| formula | space group | method | result |
|---|---|---|---|
| YIrIn₄ intermetallic | Cmcm, No. 63 | r2SCAN meta-GGA | Fermi-level DOS projected onto Y 4d orbitals (per eV per Y atom) 0.44; Fermi-level DOS projected onto Ir 5d orbitals (per eV per Ir atom) 0.38; Fermi-level DOS projected onto In 5s orbitals (per eV per In atom) 0.042; Fermi-level DOS projected onto In 5p orbitals (per eV per In atom) 0.24 |
| Ti₂Ga₃ intermetallic | P4/m, No. 83 | r2SCAN meta-GGA | Fermi-level DOS projected onto Ti 3d orbitals (per eV per Ti atom) 0.98; Fermi-level DOS projected onto Ga 4s orbitals (per eV per Ga atom) 0.025; Fermi-level DOS projected onto Ga 4p orbitals (per eV per Ga atom) 0.15 |
| LaNiIrAs2 | P4/nmm | r2SCAN meta-GGA | Fermi-level DOS projected onto La 5d orbitals (per eV per La atom) 0.40; Fermi-level DOS projected onto La 4f orbitals (per eV per La atom) 0.11; Fermi-level DOS projected onto Ni 3d orbitals (per eV per Ni atom) 0.70; Fermi-level DOS projected onto Ir 5d orbitals (per eV per Ir atom) 0.36; Fermi-level DOS projected onto As 4s orbitals (per eV per As atom) 0.037; Fermi-level DOS projected onto As 4p orbitals (per eV per As atom) 0.28 |
| Mg5Rh2Ir | I4/mmm | r2SCAN meta-GGA | Fermi-level DOS projected onto Rh 4d orbitals (per eV per Rh atom) 0.33; Fermi-level DOS projected onto Ir 5d orbitals (per eV per Ir atom) 0.34 |
| LaTiN2 | Pmmn | r2SCAN meta-GGA | Fermi-level DOS projected onto La 5d orbitals (per eV per La atom) 0.56; Fermi-level DOS projected onto La 4f orbitals (per eV per La atom) 0.11; Fermi-level DOS projected onto Ti 3d orbitals (per eV per Ti atom) 0.67; Fermi-level DOS projected onto N 2p orbitals (per eV per N atom) 0.083 |
| L12 Co₃Ti | Pm3̄m, No. 221 | r2SCAN meta-GGA | Fermi-level DOS projected onto Ti 3d orbitals (per eV per Ti atom) 0.23; Fermi-level DOS projected onto Co 3d orbitals (per eV per Co atom) 0.99 |
| Au2Bi2Sb | R-3m | r2SCAN+rVV10 | Fermi-level DOS projected onto Au 5d orbitals (per eV per Au atom) 0.12; Fermi-level DOS projected onto Bi 6s orbitals (per eV per Bi atom) 0.037; Fermi-level DOS projected onto Bi 6p orbitals (per eV per Bi atom) 0.65; Fermi-level DOS projected onto Sb 5s orbitals (per eV per Sb atom) 0.035; Fermi-level DOS projected onto Sb 5p orbitals (per eV per Sb atom) 0.65 |
| TiPdAg2 | P4mm | r2SCAN meta-GGA | Fermi-level DOS projected onto Ti 3d orbitals (per eV per Ti atom) 1.33; Fermi-level DOS projected onto Pd 4d orbitals (per eV per Pd atom) 0.27; Fermi-level DOS projected onto Ag 4d orbitals (per eV per Ag atom) 0.052 |
| Li2MgPt2Si2 | R-3m | r2SCAN meta-GGA | Fermi-level DOS projected onto Pt 5d orbitals (per eV per Pt atom) 0.20; Fermi-level DOS projected onto Si 3p orbitals (per eV per Si atom) 0.49 |
| NiRuRh₂ intermetallic | Pmmm, No. 47 | r2SCAN meta-GGA | Fermi-level DOS projected onto Ni 3d orbitals (per eV per Ni atom) 1.10; Fermi-level DOS projected onto Ru 4d orbitals (per eV per Ru atom) 1.08; Fermi-level DOS projected onto Rh 4d orbitals (per eV per Rh atom) 0.88 |
| gold(I) phosphide | Pmmn, No. 59 | r2SCAN meta-GGA | Fermi-level DOS projected onto Au 5d orbitals (per eV per Au atom) 0.091; Fermi-level DOS projected onto P 3p orbitals (per eV per P atom) 0.40 |
| Ag2Au2Al | Cmc21 | r2SCAN meta-GGA | Fermi-level DOS projected onto Ag 4d orbitals (per eV per Ag atom) 0.050; Fermi-level DOS projected onto Au 5d orbitals (per eV per Au atom) 0.076; Fermi-level DOS projected onto Al 3p orbitals (per eV per Al atom) 0.45 |
| Pd₂Pt₂Au₃ intermetallic | C2/m, No. 12 | r2SCAN meta-GGA | Fermi-level DOS projected onto Pd 4d orbitals (per eV per Pd atom) 1.22; Fermi-level DOS projected onto Pt 5d orbitals (per eV per Pt atom) 1.37; Fermi-level DOS projected onto Au 5d orbitals (per eV per Au atom) 0.22 |
| Sr3Al2Sb4 | C2/m | r2SCAN+rVV10 | Fermi-level DOS projected onto Sr 4d orbitals (per eV per Sr atom) 0.016; Fermi-level DOS projected onto Al 3p orbitals (per eV per Al atom) 0.019; Fermi-level DOS projected onto Sb 5s orbitals (per eV per Sb atom) 0.003; Fermi-level DOS projected onto Sb 5p orbitals (per eV per Sb atom) 0.040 |
| potassium palladium plutonium selenide KPdPu₂Se₄ | Cmcm, No. 63 | r2SCAN+rVV10 | Fermi-level DOS projected onto Pd 4d orbitals (per eV per Pd atom) 0.66; Fermi-level DOS projected onto Pu 6d orbitals (per eV per Pu atom) 0.10; Fermi-level DOS projected onto Pu 5f orbitals (per eV per Pu atom) 1.24; Fermi-level DOS projected onto Se 4p orbitals (per eV per Se atom) 0.19 |
| Th₅Os₂Au₂ intermetallic | Cmce, No. 64 | r2SCAN meta-GGA | Fermi-level DOS projected onto Th 6d orbitals (per eV per Th atom) 0.81; Fermi-level DOS projected onto Th 5f orbitals (per eV per Th atom) 0.25; Fermi-level DOS projected onto Os 5d orbitals (per eV per Os atom) 0.26; Fermi-level DOS projected onto Au 5d orbitals (per eV per Au atom) 0.068 |